DFT results

With r2SCAN+rVV10, we obtain for P6/mmm BaAg5(11-21) on Fd-3m La2Hf2O7(110) (remark: this method failed a lab check: work of separation) a work of separation of 0.70 J/m^2.
With r²SCAN, we obtain for monoclinic La3Cu2Ag2 in No. 12 an unscreened Drude plasma energy of 3.00 eV, a smallest eigenvalue of the unscreened plasma frequency tensor of 2.45 eV, a lowest bulk plasmon energy of 11.16 eV, a plasmonic quality factor −ε1/ε2 at 633 nm of 0.88, an absorptance averaged over the solar spectrum in the opaque limit of 36 % and a visible light transmission (VLT) through a 10 nm film of 42 %.
With r²SCAN, we obtain for trigonal Rb2Pu(PO4)2 in No. 147 a magnitude of ms(Pu) with SOC of 3.41 Bohr magnetons and a net spin moment with SOC of 3.84 μB per formula unit.
Calculations on tetragonal Ce4ThO10 in No. 87 with r²SCAN yield a bulk/shear modulus ratio of 2.41, a longitudinal wave speed cL of 6.22 km/s, a shear sound velocity of 3.21 km/s, a mean sound speed of 3.60 km/s, a Debye temperature θD of 448 K and a minimum lattice thermal conductivity of 1.2 W/mK.
With GW (G0W0 from r2SCAN), we obtain for β-BaHf(PO4)2 a computed Eg of 7.72 eV.
Calculations on CaFeO3 in P-1 with r2SCAN+U yield a volume per atom of 12.8 Å³/atom.
With r2SCAN+U, we obtain for FeAs3O9 in Cc an energy above the ground-state hull of 23 meV per atom and a ρ of 3.94 g cm⁻³.
With r²SCAN, we obtain for orthorhombic Mn4FeGe in No. 65 a magnetisation μ_0M computed with the r²SCAN functional of 0.00 T.
Calculations on RbNaTeF6 in P312 with r²SCAN yield a volume per atom of 19.7 Å³/atom.
With r²SCAN, we obtain for orthorhombic CaPt2Zn5 in No. 71 an average Bader volume per Ca atom of 14.2 Å³, an average Bader volume per Pt atom of 25.0 Å³ and an average Bader volume per Zn atom of 15.4 Å³.
With r²SCAN, we obtain for rhombohedral CaGa2O(BO3)2 in No. 155 a mean Bader effective charge QB of Ca of 1.66 e, a mean Bader effective charge QB of Ga of 2.01 e, a mean Bader effective charge QB of B of 2.42 e and a mean Bader effective charge QB of O of -1.50 e.
With r²SCAN, we obtain for orthorhombic Sr2CaIr in No. 62 an Ir 5d orbital occupancy per atom of 8.9 and a mean energy of the filled iridium 5d states measured from the Fermi level of -1.75 eV.
With r²SCAN, we obtain for Eu3TaO6 in R-3 a product of resistivity and electron mean free path along the least favourable axis of 147 ×10⁻¹⁶ Ω m² and a transport spin polarisation of 100 %.
With r²SCAN, we obtain for monoclinic RhIrAl4 in No. 12 a ΔHf of -0.83 eV atom⁻¹.
Calculations on orthorhombic BaAuSeF in No. 67 (for T = 300 K) with r²SCAN yield an a-axis lattice thermal conductivity of a single 100 nm grain of 1.2 W/mK, a grain-interior phonon thermal conductivity parallel to b at 100 nm grain size of 1.2 W/mK and a lattice thermal conductivity along the c axis within a single 100 nm grain of 0.73 W/mK.
Calculations on triclinic Nb(PF6)F4 in No. 2 with r2SCAN+rVV10 yield a me* (DOS) of 15 mₑ, a 300 K effective density of conduction-band states NC of 1.4e+21 per cm³, an E_CB2 − E_CB1 of 0.00 eV, a valence-band density-of-states effective mass of 29 mₑ, a Nv at room temperature of 3.9e+21 per cm³ and an E(VB) − E(VB−1) of 0.00 eV.